First-principles data

| formula | symmetry | system | method | remark | result |
|---|---|---|---|---|---|
| GaN2Ti3 | P63/mmc, #194 | - | DFT-PBEsol | - | density 5.78 g/cm³; energy above competing phases 20 meV/atom; states at Fermi level 0.54 per eV per atom |
| CuGeSe7Y3 | P63, #173 | Tb on the Y site, in the growth regime where the defect forms most readily | r2SCAN with HSE06 band edges | - | formation energy with Fermi level in mid gap 0.01 eV |
| Cs2H12N6Sn | P-3, #147 | Cs vacancy | r2SCAN+rVV10 with HSE06 band edges | further charges may be stable | zero phonon line (electron capture at charge 0) 2.64 eV; relaxation energy (electron capture at charge 0) 1.32 eV; emission peak if radiative (electron capture at charge 0) 1.31 eV; emission width at 300 K (electron capture at charge 0) 0.73 eV |
| K2HgSeTe | P21/m | (100) surface, 15.9 Å film | DFT-PBEsol | - | calculated smallest direct gap 0.940 eV |
| LaPd2Zn2 | I4/mmm, #139 | - | DFT-r2SCAN | - | mean Bader basin volume (La) 22.1 Å³; mean Bader basin volume (Pd) 22.4 Å³; mean Bader basin volume (Zn) 15.2 Å³ |
| U2Cr30P19 | P-6 | - | DFT-r2SCAN | - | electrons per atom (filled shells, U 6d) 3.0; electrons per atom (filled shells, U 5f) 3.0; band centre from the Fermi level (filled shells, U 5f) -0.76 eV; electrons per atom (filled shells, Cr 3d) 5.2; band centre from the Fermi level (filled shells, Cr 3d) -2.26 eV; electrons per atom (filled shells, P 3p) 3.7 |
| Sb2AsSe2 | C2/m | - | r2SCAN+SOC | The undoped crystal's own electrons and holes change the coefficient by 10 μV/K or more up to 10¹⁹ per cm³ at 300 K, up to 10¹⁹ at 600 K and up to 10²⁰ at 900 K, and the second set's often at heavier doping and lower temperature too. Those values, of which some even have their sign reversed, hang on the gap, and on giving electrons and holes the same relaxation time. r2SCAN usually makes a gap too narrow. HSE06 gives these bands a gap of 0.29 eV | undoped conductivity over relaxation time (300 K) 0.19 ×10¹⁸ per Ω m s; undoped conductivity over relaxation time (600 K) 1.3 ×10¹⁸ per Ω m s; undoped conductivity over relaxation time (900 K) 3.5 ×10¹⁸ per Ω m s |
| CuKS3U | Cmcm, #63 | - | PBEsol+SOC | - | density of states within about 0.4 eV of the Fermi level 0.845 states/eV per atom; largest spin moment on one atom 1.629 μB; largest orbital moment on one atom, in size 2.246 μB |